Computed values

lanthanum silver silicide (LaAgSi) (P6_3/mmc, hexagonal) | DFT (r2SCAN) | color coordinate L*: 72 | a* value: 4 | yellowness (b*): 3 | chroma C*: 5
intermetallic TiFeCoNi (Pmmm, orthorhombic) | DFT (r2SCAN) | color coordinate L*: 84 | a* value: -3 | yellowness (b*): 3 | chroma C*: 4
intermetallic Y2Cu6Al (P-3m1, trigonal) | DFT (r2SCAN) | color coordinate L*: 86 | a* value: -1 | yellowness (b*): 13 | chroma C*: 13
Sr2Cu6As3 (P-62m) | DFT (r2SCAN) | color coordinate L*: 69 | a* value: 8 | yellowness (b*): -7 | chroma C*: 11
palladium germanide (Pd3Ge) (Cmcm, orthorhombic) | DFT (r2SCAN) | color coordinate L*: 79 | a* value: 1 | yellowness (b*): 6 | chroma C*: 6
zirconium titanium silicide (Zr2Ti3Si4) (P2_1/c, monoclinic) | DFT (r2SCAN) | color coordinate L*: 75 | a* value: 0.00 | yellowness (b*): 4 | chroma C*: 4
AgBiSnSe4 (Imma) | r²SCAN+rVV10 | color coordinate L*: 66 | a* value: -2 | yellowness (b*): -6 | chroma C*: 6
Mo3Ni (Cmmm) | DFT (r2SCAN) | color coordinate L*: 83 | a* value: 0.00 | yellowness (b*): 2 | chroma C*: 2
Zr3Pd2PtZn3 (P-62m) | DFT (r2SCAN) | color coordinate L*: 80 | a* value: -3 | yellowness (b*): 6 | chroma C*: 6
calcium palladium nitride (Ca2PdN) (Cmcm, orthorhombic) | DFT (r2SCAN) | color coordinate L*: 69 | a* value: -3 | yellowness (b*): 14 | chroma C*: 15
La8PtSn2 (C2/m) | DFT (r2SCAN) | color coordinate L*: 79 | a* value: 1 | yellowness (b*): 3 | chroma C*: 3
tantalum nickel selenide (TaNi3Se4) (P-43m, cubic) | DFT (r2SCAN) | color coordinate L*: 56 | a* value: -5 | yellowness (b*): -13 | chroma C*: 14
intermetallic Ba2Rh3AuSn4 (P-4m2, tetragonal) | DFT (r2SCAN) | color coordinate L*: 79 | a* value: 2 | yellowness (b*): 13 | chroma C*: 13
B2 YMg | DFT (r2SCAN) | color coordinate L*: 78 | a* value: 5 | yellowness (b*): -5 | chroma C*: 7
intermetallic SrMgZnIn2 (I-4m2, tetragonal) | DFT (r2SCAN) | color coordinate L*: 81 | a* value: -5 | yellowness (b*): 6 | chroma C*: 8
intermetallic La5Ag4Zn (P4/mmm, tetragonal) | DFT (r2SCAN) | color coordinate L*: 79 | a* value: -4 | yellowness (b*): 5 | chroma C*: 6
Ca6Al2NF (Fm-3m, cubic) | DFT (r2SCAN) | color coordinate L*: 64 | a* value: -2 | yellowness (b*): -14 | chroma C*: 14
LaNiPN (P4/nmm, tetragonal) | DFT (r2SCAN) | color coordinate L*: 60 | a* value: -2 | yellowness (b*): -6 | chroma C*: 7
intermetallic Ca2MgAu6 (P-3m1, trigonal) | DFT (r2SCAN) | color coordinate L*: 88 | a* value: -3 | yellowness (b*): 10 | chroma C*: 10
intermetallic HfZr2Rh (Cmcm, orthorhombic) | DFT (r2SCAN) | color coordinate L*: 81 | a* value: 0.00 | yellowness (b*): 4 | chroma C*: 4
intermetallic Zr2Ti5Ni2Al (P4/mbm, tetragonal) | DFT (r2SCAN) | color coordinate L*: 81 | a* value: 0.00 | yellowness (b*): 4 | chroma C*: 4
intermetallic ScPt5Ga (P4/mmm, tetragonal) | DFT (r2SCAN) | color coordinate L*: 81 | a* value: 2 | yellowness (b*): -6 | chroma C*: 6
intermetallic CaLaPd4In2 (P-6m2, hexagonal) | DFT (r2SCAN) | color coordinate L*: 74 | a* value: 12 | yellowness (b*): 4 | chroma C*: 13
La4SnSb2 (I-42d) | r²SCAN+rVV10 | color coordinate L*: 67 | a* value: -2 | yellowness (b*): -6 | chroma C*: 6
intermetallic Nb3CrRu2 (Cmmm, orthorhombic) | DFT (r2SCAN) | color coordinate L*: 83 | a* value: 0.00 | yellowness (b*): 4 | chroma C*: 4
Hf3TaC2As2 (P3m1, trigonal) | DFT (r2SCAN) | color coordinate L*: 73 | a* value: 3 | yellowness (b*): 8 | chroma C*: 8
calcium copper phosphide (Ca2CuP) (Amm2, orthorhombic) | DFT (r2SCAN) | color coordinate L*: 68 | a* value: 3 | yellowness (b*): 4 | chroma C*: 6
intermetallic LaScPd2Sn2 (P-3m1, trigonal) | DFT (r2SCAN) | color coordinate L*: 72 | a* value: -4 | yellowness (b*): -1 | chroma C*: 4
Ti2SnS4 (C2/m) | DFT (r2SCAN) | color coordinate L*: 67 | a* value: -1 | yellowness (b*): 14 | chroma C*: 14
Au4ZnAl (C2/c) | DFT (r2SCAN) | color coordinate L*: 89 | a* value: -1 | yellowness (b*): 1 | chroma C*: 1
ZrTeSe2 (P2_1/m, monoclinic) | r²SCAN+rVV10 | color coordinate L*: 69 | a* value: 2 | yellowness (b*): 2 | chroma C*: 3
Ta2Nb3Mo2 (R-3m) | DFT (r2SCAN) | color coordinate L*: 80 | a* value: 1 | yellowness (b*): 1 | chroma C*: 2